First-principles data

Within r²SCAN, Sc₄InN₃ (P6₃/mmc, #194) is found to have an average net Bader charge per Sc atom of 1.73 e, an average net Bader charge per In atom of -1.11 e and an average net Bader charge per N atom of -1.94 e.

Within HSE12s, NiCu₃ (Pm3̄m, #221) (on the lattice of NiPt3) is found to have a largest local magnetic moment (spin contribution) of 1.726 μ_B.

C11b MoGe₂ (+1.6% uniaxial strain along [110]) was studied in rSCAN, where its D(E) averaged from about 0.2 eV below to about 0.2 eV above E_F equals 0.152 states/eV per atom and its average Fermi velocity equals 4.075 10⁵ m/s.

Pd₂CuZn₉ (P1̄, #2) was studied in r²SCAN, where its Pd 4d PDOS per atom integrated over occupied states equals 9.6, its centre of gravity of the occupied Pd 4d states with respect to the Fermi energy equals -3.42 eV, its Cu 3d PDOS per atom integrated over occupied states equals 9.8, its centre of gravity of the occupied Cu 3d states with respect to the Fermi energy equals -3.29 eV, its Zn 3d PDOS per atom integrated over occupied states equals 10 and its centre of gravity of the occupied Zn 3d states with respect to the Fermi energy equals -7.84 eV.

Within r²SCAN, HgZnS2 (Pna21) is found to have a mean atomic volume of 22.5 Å3/atom.

Within r2SCAN+rVV10, BiSe2 (C2/m) (at 600 K) is found to have a phonon thermal conductivity of 0.79 W m⁻¹ K⁻¹, a lattice thermal conductivity κ_pure of isotopically pure material of 0.79 W m⁻¹ K⁻¹, a lattice thermal conductivity at a grain size of 100 nm of 0.66 W m⁻¹ K⁻¹, a phonon thermal diffusivity D_ph of 0.54 mm²/s, a ρc_v of 1.47 MJ/(m³ K) and a heat-capacity-weighted anharmonic phonon linewidth as a percentage of frequency of 7.8.

Within r2SCAN+rVV10, ScInSe₂ (R3̄m, #166) is found to have a ρ of 5.26 g/cm3, a signed distance to the hull of all other phases (positive above) of 35 meV/atom and an E_coh of 4.42 eV/atom.

Within r2SCAN+U, langasite Ba₃Fe₃TaSi₂O₁₄ is found to have an average phonon frequency of the Ba atoms of 101 cm⁻¹, an average phonon frequency of the Fe atoms of 270 cm⁻¹, an average phonon frequency of the Ta atoms of 161 cm⁻¹, an average phonon frequency of the Si atoms of 577 cm⁻¹ and an average phonon frequency of the O atoms of 442 cm⁻¹.

Pb₂Np₃S₈ (C2/m, #12) was studied in r2SCAN+rVV10, where its Pb 6s PDOS per atom integrated over occupied states equals 1.9, its Pb 6s-band center vs. VBM (occupied states) equals -7.01 eV, its Pb 6p PDOS per atom integrated over occupied states equals 1.4, its Np 6d PDOS per atom integrated over occupied states equals 2.3, its Np 5f PDOS per atom integrated over occupied states equals 3.9 and its Np 5f-band center vs. VBM (occupied states) equals -0.93 eV.

The point defect Cd_Al (next to 6 Ni) in ZrNiCuAl (P3̄m1, #164) (1 in 8) was studied in HSE, where its D(E) averaged from about 0.4 eV below to about 0.4 eV above E_F equals 0.431 states/eV per atom.

Within HSE, Sr₃GaO (Pm3̄m, #221) is found to have a lowest zone-center optical phonon frequency (negative if imaginary) of 79.02 cm⁻¹.

Ca3Au2 (P4/mbm) was studied in r²SCAN, where its calculated electronic band gap equals 0.00 eV.

Within r²SCAN, Cs₂LiIrCl₆ (P3̄m1, #164) (remark: without LO-TO splitting) is found to have a highest optical phonon frequency at Γ of 324 cm⁻¹.

Within r²SCAN, BaPdTe (F4̄3m, #216) (remark: doubtful) is found to have a lowest zone-center optical phonon frequency (negative if imaginary) of 24.22 cm⁻¹.

Zr₂Ni₁₅Zn₂ (R3̄m, #166) was studied in r2SCAN with spin–orbit coupling, where its local orbital moment on Zr for spin quantisation along the c axis equals -0.004 μ_B.

Within r2SCAN+rVV10, the hexagonal Cd(0001)/cubic ScPtSb(110) interface (remark: this method failed a lab check: work of separation) is found to have a W_sep of 1.30 J/m².

Within MS2, Sc₄SiSe₃ (Cmmm, #65) is found to have a D(E) averaged from about 0.2 eV below to about 0.2 eV above E_F of 0.415 states/eV per atom.

Mn₃CoRu₄ (P6₃/mmc, #194) was studied in r²SCAN, where its energy lowering from the most stable collinear to a spiral spin structure equals 0.0 meV per magnetic atom, its turn angle per unit length of the magnetic spiral equals 0 ° per nm and its angle away from parallel or antiparallel alignment for the spiral's nearest rotating spins equals 0.00 °.

Within r²SCAN, UPb₃ (Pm3̄m, #221) is found to have an unscreened Drude plasma frequency ħω_p of 5.38 eV, a lowest plasmon excitation energy of 12.95 eV, a −ε_1/ε_2 at 633 nm of 0.68, a solar absorptance at zero transmittance of 28 %, a luminous transmittance T_lum for a 10 nm thin film of 21 % and a ⟨ε_2^inter⟩ (800–2500 nm) of 54.

Within r²SCAN, TaRh₂Al (P4/mmm, #123) (-3% uniaxial strain along [110], other dimensions held) is found to have a D(E) averaged from about 0.2 eV below to about 0.2 eV above E_F of 0.453 states/eV per atom, an average Fermi velocity of 6.533 10⁵ m/s, a total energy per atom referenced to zero strain of 15.15 meV/atom and an axial stress under uniaxial loading (tensile positive) of -11.67 GPa.

CoS (P4/m, #83) was studied in r²SCAN, where its average net Bader charge per Co atom equals 0.85 e and its average net Bader charge per S atom equals -0.85 e.

Sc₂CuZn₂ (C2/m, #12) was studied in r²SCAN, where its 400–700 nm absorption cross section per volume of a sphere in water in the small-particle limit equals 25 μm²/μm³ and its 700–1350 nm absorption cross section per volume of a sphere in water in the small-particle limit equals 5.4 μm²/μm³.

Within r2SCAN with HSE06 band edges, the amorphous HfO₂–TiSi₃ interface (remark: a learned potential made the glass; doubtful) is found to have a p-type barrier height of 4.05 eV.

Within r2SCAN+rVV10, CsNO3 (Pmmn) is found to have a ρ of 3.87 g/cm3, a signed distance to the hull of all other phases (positive above) of -148 meV/atom and an E_coh of 3.96 eV/atom. When CsNO3 (P31) is measured, the density is 3.66 g/cm³ (298 K).

Within r2SCAN with spin–orbit coupling, positive charge carriers (holes) in CaMoO₄ (I4₁/amd, #141) (remark: The holes are so heavy that they may hop rather than move in bands, which the calculation assumes) is found to have a thermoelectric power (TEP) at 900 K with doping of 1e+18 per cubic centimetre of 908 uV/K, a thermoelectric power (TEP) at 900 K with doping of 1e+19 per cubic centimetre of 710 uV/K, a thermoelectric power (TEP) at 900 K with doping of 1e+20 per cubic centimetre of 512 uV/K and a thermoelectric power (TEP) at 900 K with doping of 1e+21 per cubic centimetre of 314 uV/K.

SnP2O7 (P21/c) was studied in r²SCAN, where its NN P–O separation equals 1.50 Å and its NN Sn–O separation equals 2.02 Å.

IrIn4S (Imma) was studied in r²SCAN, where its average net Bader charge per Ir atom equals -1.37 e, its average net Bader charge per In atom equals 0.62 e and its average net Bader charge per S atom equals -1.11 e.

Sc₅RhPt₄ (P4/mmm, #123) was studied in r²SCAN, where its interband contribution to ε_2 at 3 eV equals 3.6 and its interband contribution to ε_2 at 5 eV equals 19.

Within r²SCAN, AlGa₃N₃Sb (Cm, #8) is found to have a mean atomic volume of 16.7 Å3/atom.

Lu₂MoO₆ (I4̄2m, #121) was studied in r²SCAN, where its electron effective mass in the ab plane equals 2.0 m_e.

Within r2SCAN+D3(BJ), TaS2H (R3m) is found to have a lowest zone-center optical phonon frequency (negative if imaginary) of 263.8 cm⁻¹.

The point defect V_O in SmOF (R3̄m, #166) (in the growth that favours it most) was studied in r2SCAN with HSE06 band edges (remark: further charges may be stable), where its formation energy (E_F = E_g/2) equals -1.30 eV.